Calculated properties

Q: What does r2SCAN meta-GGA give for CaMnOsP2 (I-4m2)?
A: The hull distance is 88 meV/atom, the cohesion energy is 4.82 eV per atom, the electronic DOS g(EF) is 0.41 per eV per atom, the γ_band is 4.80 mJ/(mol K²), the ρ is 7.32 g/cm3 and the heat of formation with spin-orbit effects included is -0.766 eV per atom.

Q: What does r2SCAN meta-GGA give for SrZn2In3 (C2/m)?
A: The hull distance is 80 meV/atom, the cohesion energy is 2.27 eV per atom, the electronic DOS g(EF) is 0.33 per eV per atom, the γ_band is 4.68 mJ/(mol K²) and the ρ is 6.39 g/cm3.

Task: estimate the r2SCAN+rVV10 result for Ba7Br2Cl12 (P-6).
Answer: isochoric heat capacity CV at T = 50 K 235 J/(mol K), isochoric heat capacity CV at T = 100 K 399 J/(mol K), isochoric heat capacity CV at T = 200 K 485 J/(mol K), isochoric heat capacity CV at T = 298 K 506 J/(mol K), isochoric heat capacity CV at T = 600 K 519 J/(mol K) and isochoric heat capacity CV at T = 1000 K 523 J/(mol K)

Task: estimate the r2SCAN meta-GGA result for TaGa2 (Cmcm).
Answer: hull distance 23 meV/atom, cohesion energy 4.78 eV per atom, electronic DOS g(EF) 0.32 per eV per atom, γ_band 2.22 mJ/(mol K²), ρ 11.08 g/cm3 and heat of formation with spin-orbit effects included -0.232 eV per atom

Task: estimate the r2SCAN meta-GGA result for TaAlGe (C2/c).
Answer: hull distance 99 meV/atom, cohesion energy 5.36 eV per atom, electronic DOS g(EF) 0.30 per eV per atom, γ_band 2.10 mJ/(mol K²), ρ 9.61 g/cm3 and heat of formation with spin-orbit effects included -0.215 eV per atom

Experimentally, Mn5Si3 (P63/mcm) has a standard entropy of 57 cal/(mol K) (D88, 298 K).
Task: estimate the r2SCAN, harmonic result for hexagonal Mn5Si3 (P63/mcm).
Answer: upper-to-lower edge frequency ratio of the lowest phonon band gap (r2SCAN, 1 if no gap) 1, r2SCAN ZPE 47.0 meV/atom and vibrational entropy S_vib at 298 K (r2SCAN) 191.2 J/(mol K)

Task: estimate the r2SCAN meta-GGA result for La3Y2 (R-3m).
Answer: hull distance 13 meV/atom, cohesion energy 3.99 eV per atom, electronic DOS g(EF) 1.06 per eV per atom, γ_band 12.50 mJ/(mol K²) and ρ 5.44 g/cm3

Task: estimate the r2SCAN meta-GGA result for Pr12Pt7In (I4/mcm) (remark: 4f levels left out).
Answer: hull distance 0.0 meV/atom, electronic DOS g(EF) 0.74 per eV per atom, γ_band 34.6 mJ/(mol K²), ρ 9.68 g/cm3 and heat of formation with spin-orbit effects included -0.947 eV per atom